DFT results

* ZrSnNa2SeS3 (Pm, No. 6): SevenNet-l3i5 (machine-learned potential) bulk modulus B 31 GPa
* Nb4As3N (P63/mmc, No. 194), spin-orbit: if heavy: r2SCAN with the coupling to phonons Sommerfeld constant from r2SCAN with any spin-orbit coupling correction included 8.31 mJ/(mol K²)
* lithium platinum fluoride (LiPtF6) (R-3, No. 148): HSE12 near-Fermi-level density of states (DOS, window half-width ≈ 0.2 eV) 0.608 states/eV per atom
* wurtzite InN: r2SCAN0 formation enthalpy -0.10 eV per atom [measured: formation enthalpy = -4.8 kcal/mol, or -0.104 eV/atom (298 K)]
* tau4-Al3FeSi2 (Pbcn, No. 60): DFT (r2SCAN) average Bader charge of Fe -2.77 e, average Bader charge of Al 1.72 e, average Bader charge of Si -1.19 e
* tin selenide (SnSe5) (C2/m, No. 12): hybrid DFT (HSE06) calculated VBM–CBM gap 0.78 eV
* Pb4SSeTe2 (Imma, No. 74): DFT (PBEsol) directionally averaged hole effective mass (harmonic mean) 0.102 m0
* cobalt palladium telluride (CoPd2Te2) (Ibam, No. 72): DFT (r2SCAN) (remark: without LO-TO splitting) maximum zone-center phonon frequency (no LO-TO splitting) 295 cm⁻¹
* CaPdSeO6 (P312): r2SCAN shifted to the HSE06 gap zero-frequency electronic refractive index 2.20, electronic part of the relative permittivity (εel) 4.83, index of refraction at 589 nm 2.30, double refraction at long wavelengths 0.278, birefringence at a wavelength of 589 nm 0.339, Abbe number Vd 15
* V3Ru2 intermetallic (P4/mmm, No. 123), (110) plane strained biaxially by -1%: WC calculated VBM–CBM gap 0.00 eV
* Mn2FeNi (I-4m2): DFT (r2SCAN) volume per atom 12.2 Å³/atom
* BaCo3P4O14 (P21/c, No. 14), at 600 kelvin: r2SCAN+U κL,a 1.7 W/m·K, lattice thermal conductivity along the b axis 1.3 W/m·K, lattice thermal conductivity κl in the c direction 1.6 W/m·K
* alpha-SrGeO3(110) surface: DFT (r2SCAN) E_surf 0.77 J m⁻²
* NaUICl4 (C2/m): r2SCAN+U I NQCC (absolute value) 371 MHz, I NQR frequency ν_NQR (highest line) 111 MHz
* RbGe3P3 (Pmc21, No. 26): r2SCAN+rVV10 electric field gradient (EFG) Vzz at rubidium nuclei 6.30 ×10²¹ V/m², Rb-site field-gradient asymmetry parameter 0.91, Rb NQCC (absolute value) 20.3 MHz, Rb NQR frequency ν_NQR (highest line) 11.5 MHz
* LaPt2In intermetallic (Amm2, No. 38): DFT (r2SCAN) D(EF) with spin-orbit interaction 0.31 per eV per atom
* F-43m BeTe(110) on Fd-3m Si(110): r2SCAN+rVV10 with HSE06 band edges VBO (film − the substrate) -0.332 eV, CBO (film − the substrate) 0.936 eV
* hexagonal SrP(10-10) with a trigonal Ta2C(0001) overlayer: r2SCAN+rVV10 with HSE06 band edges (remark: this method failed a lab check: a barrier's change between two metals on one substrate) Schottky barrier to the conduction band 0.20 eV, Schottky barrier to the valence band 0.94 eV
* C6H16Ag2Cl4N2 (P21/c): r2SCAN+rVV10 electron band mass 0.90 m0
* barium gallium oxide (Ba32Ga12O) (P1, No. 1): DFT (r2SCAN) bulk modulus B 13 GPa
* uranophane (CaU2Si2O10(OH)2·5H2O) (P21, No. 4): DFT (r2SCAN) U 6d electron count per atom (filled states) 1.7, band center ε_6d − E_VBM of occupied U states -3.26 eV, U 5f electron count per atom (filled states) 2.5, band center ε_5f − E_VBM of occupied U states -1.79 eV, H 1s electron count per atom (filled states) 0.3, band center ε_1s − E_VBM of occupied H states -6.77 eV
* GaNdSrGeO6 (P21, No. 4): DFT (r2SCAN) (remark: 4f moments left out) magnetic moment per atom 0.00 Bohr magnetons per atom
* Cs2Mg(SeO4)2·6H2O (P21/c): DFT (r2SCAN) Mg NQCC (absolute value) 3.91 MHz, Mg NQR frequency ν_NQR (highest line) 1.11 MHz, electric field gradient (EFG) Vzz at selenium nuclei -1.38 ×10²¹ V/m², Se-site field-gradient asymmetry parameter 0.87
* europium silver gallium germanide (EuAg2GaGe) (I4mm, No. 107): DFT (r2SCAN) formation enthalpy -0.40 eV per atom
* WPt12Ga3 intermetallic (P4/mmm, No. 123): DFT (r2SCAN) (remark: metallic, and in good metals electrons carry most of the heat) K/μ 2.93, longitudinal sound velocity vL 4.32 km/s, transverse acoustic velocity 2.10 km/s, average acoustic velocity 2.35 km/s, Debye temperature θD 284 K, minimum lattice contribution to the thermal conductivity 0.78 W/m·K
* lithium yttrium neptunium selenide (Li3YNp2Se6) (C2/m, No. 12): r2SCAN shifted to the HSE06 gap refractive index along c* at a wavelength of 589 nm 2.56, a-axis refractive index at 589 nm 3.31, refractive index along the b axis at 589 nm 3.32
* Cu6OF11 (P1, No. 1): DFT (r2SCAN) volume per atom 11.2 Å³/atom
* ReTe2Cl12 (P-1, No. 2), uniaxial [001] strain of +2.4%, laterally clamped: r2SCAN+rVV10 magnetic moment per atom 0.20 Bohr magnetons per atom
* ZrRhPtIn intermetallic (F-43m, No. 216): DFT (r2SCAN) D(EF) with spin-orbit interaction 0.57 per eV per atom
* SrIn6Ga2 intermetallic (P4/mmm, No. 123), neutral H interstitial, periodic cell with 36 atoms: hybrid DFT (HSE06) near-Fermi-level density of states (DOS, window half-width ≈ 0.4 eV) 0.364 states/eV per atom
* As2SeS2 (P21/c, No. 14), S-site F, reduced coordinates (0.37, 0.63, 0.38), position 4e: r2SCAN+rVV10 with HSE06 band edges (remark: further charges may be stable) transition level ε(+1/−1) measured from the VBM 1.19 eV, transition level ε(+1/−1) measured down from the CBM 0.61 eV
* WCo5 intermetallic (P-62m, No. 189): DFT (r2SCAN) magnetisation μ0M 1.10 T, DOS spin polarization at EF -40 %